Calculated properties

Crystal, Symmetry, Method, Remark, Result
Cd6Cs3Rb3AsP5, #157, PET-OMat-S (machine-learned potential), -, elastic constant C44 10.75 GPa; ν (Hill average) 0.220; longitudinal acoustic velocity (polycrystalline average) 3.258 km/s; polycrystalline shear wave velocity 1.952 km/s; θ_D from the mean sound velocity 200.6 K
Al4In2Ag5LiSe12, #82, MACE-MPA-0 (machine-learned potential), -, elastic constant C44 20.51 GPa; frequency of the highest optical mode at Γ in the computed cell 355.2 cm⁻¹; energy relative to the composition-weighted average of Ag3InAl2Se6 and Li3InAl2Se6 in their I-4 forms 0.141 meV/atom; ν (Hill average) 0.351; longitudinal acoustic velocity (polycrystalline average) 3.624 km/s; polycrystalline shear wave velocity 1.734 km/s
Co9FeCr2N3, #164, SevenNet-l3i5 (machine-learned potential), -, elastic constant C44 60.58 GPa; ν (Hill average) 0.348; longitudinal acoustic velocity (polycrystalline average) 5.613 km/s; polycrystalline shear wave velocity 2.712 km/s; θ_D from the mean sound velocity 416.7 K
Al2Co3Mn, #164, PET-OMat-S (machine-learned potential), -, elastic constant C44 89.98 GPa; ν (Hill average) 0.262; longitudinal acoustic velocity (polycrystalline average) 6.813 km/s; polycrystalline shear wave velocity 3.868 km/s; θ_D from the mean sound velocity 566.2 K
Sr2CoPtO6, I4/m, MACE-MPA-0 (machine-learned potential), doubtful: it relaxed to a cell whose proportions differ from the given one's by over 8%, elastic constant C44 9.49 GPa; ν (Hill average) 0.442; longitudinal acoustic velocity (polycrystalline average) 4.306 km/s; polycrystalline shear wave velocity 1.385 km/s; θ_D from the mean sound velocity 202.0 K
InHgPS, #160, DFT-PBEsol, -, elastic constant C44 21.67 GPa; ν (Hill average) 0.327; longitudinal acoustic velocity (polycrystalline average) 3.927 km/s; polycrystalline shear wave velocity 1.990 km/s; θ_D from the mean sound velocity 226.0 K
MoCoN2, #186, PET-OMat-S (machine-learned potential), -, elastic constant C44 53.95 GPa; ν (Hill average) 0.288; longitudinal acoustic velocity (polycrystalline average) 6.750 km/s; polycrystalline shear wave velocity 3.683 km/s; θ_D from the mean sound velocity 563.9 K
AlRhW, #151, SevenNet-l3i5 (machine-learned potential), -, elastic constant C44 37.00 GPa; ν (Hill average) 0.394; longitudinal acoustic velocity (polycrystalline average) 5.002 km/s; polycrystalline shear wave velocity 2.091 km/s; θ_D from the mean sound velocity 285.9 K
Zn2AgCu2Ca, #164, SevenNet-l3i5 (machine-learned potential), -, elastic constant C44 15.58 GPa; ν (Hill average) 0.368; longitudinal acoustic velocity (polycrystalline average) 3.879 km/s; polycrystalline shear wave velocity 1.770 km/s; θ_D from the mean sound velocity 228.1 K
AuPd2RhSc4, #166, PET-OMAD-S (machine-learned potential), -, elastic constant C44 36.48 GPa; ν (Hill average) 0.347; longitudinal acoustic velocity (polycrystalline average) 4.545 km/s; polycrystalline shear wave velocity 2.198 km/s; θ_D from the mean sound velocity 283.6 K
Al4PtRu3, #166, PET-OMat-S (machine-learned potential), -, elastic constant C44 110.0 GPa; ν (Hill average) 0.260; longitudinal acoustic velocity (polycrystalline average) 6.130 km/s; polycrystalline shear wave velocity 3.490 km/s; θ_D from the mean sound velocity 483.1 K
Al7P2As3Bi2, R3m, PET-OMat-S (machine-learned potential), -, elastic constant C44 28.62 GPa; ν (Hill average) 0.275; longitudinal acoustic velocity (polycrystalline average) 4.851 km/s; polycrystalline shear wave velocity 2.701 km/s; θ_D from the mean sound velocity 305.6 K
Fe6CoNi, P-6m2, EAM (force field), -, elastic constant C44 32.97 GPa; ν (Hill average) 0.386; longitudinal acoustic velocity (polycrystalline average) 4.524 km/s; polycrystalline shear wave velocity 1.947 km/s; θ_D from the mean sound velocity 289.6 K
IrZrLiSi, #216, hybrid DFT (HSE06), -, elastic constant C44 108.4 GPa; ν (Hill average) 0.289; longitudinal acoustic velocity (polycrystalline average) 5.686 km/s; polycrystalline shear wave velocity 3.097 km/s; θ_D from the mean sound velocity 420.6 K